DFT results

When dicalcium silicide in P6<sub>3</sub>/mmc is calculated with HSE06+D3, the volume of the unit cell is 179.1 Å³ and the number of formula units Z is 2.

When K2Au3Si2 in R-3m is calculated with r2SCAN meta-GGA, the volume of the unit cell (hexagonal axes) is 555.4 Å³ and the number of formula units Z is 3.

When half-Heusler zirconium nickel stannide in F-43m is calculated with PET-MAD-S 1.6 (machine-learned potential), the volume of the unit cell (12 atoms) is 228.6 Å³.

We ran r2SCAN meta-GGA on francium silver mercury sulfide (FrAgHgS<sub>2</sub>) in I-4m2 and found that its volume of the unit cell is 276.7 Å³ and its number of formula units Z is 2.

We ran DFT (PBEsol) on intermetallic Fe<sub>3</sub>Ir<sub>3</sub>Co<sub>8</sub> in Cmmm and found that its volume of the unit cell is 319.2 Å³ and its number of formula units Z is 2.

We ran DFT (PBE) on hafnium tungsten oxide (HfWO<sub>4</sub>) in P2<sub>1</sub>/c and found that its volume of the unit cell (12 atoms) is 145.8 Å³.

When intermetallic MgNbFe<sub>2</sub> in Fm-3m is calculated with HISS, the volume of the unit cell is 259.2 Å³ and the number of formula units Z is 4.

When intermetallic RhPt in R-3m is calculated with r2SCAN meta-GGA, the volume of the unit cell (hexagonal axes, 6 atoms) is 87.12 Å³ and the volume per atom is 14.52 Å³.

We ran r2SCAN+U on CoF2 in Fm-3m and found that its volume of the unit cell is 123.6 Å³, its number of atoms in the cell is 12 and its volume per atom is 10.30 Å³.

We ran PET-OMat-S (machine-learned potential) on intermetallic TaCo<sub>3</sub> in I4/mmm and found that its volume of the unit cell (Z = 4) is 193.6 Å³.

When TlHClBr in Cm is calculated with PET-OMAD-S (machine-learned potential), the volume of the unit cell is 271.7 Å³ and the number of atoms in the cell is 8.

When intermetallic CrMn<sub>2</sub>Fe in Fm-3m is calculated with MS-PBEl (remark: doubtful), the volume of the unit cell (16 atoms) is 197.5 Å³.

When CeAuAl4Ge2 in R-3m is calculated with r2SCAN meta-GGA, the volume of the unit cell (hexagonal axes, Z = 3) is 492.2 Å³.

When BiB<sub>3</sub>S<sub>6</sub> in Pa-3 is calculated with r2SCAN+rVV10, the volume of the unit cell is 1394 Å³ and the number of atoms in the cell is 80.

When Mg<sub>3</sub>O<sub>5</sub>Se in R-3m is calculated with r2SCAN+rVV10, the volume of the unit cell (hexagonal axes) is 739.8 Å³ and the number of formula units Z is 6.

We ran r2SCAN meta-GGA on iridium monosilicide in P2<sub>1</sub>3 and found that its volume of the unit cell is 106.0 Å³, its number of formula units Z is 4 and its volume per atom is 13.25 Å³.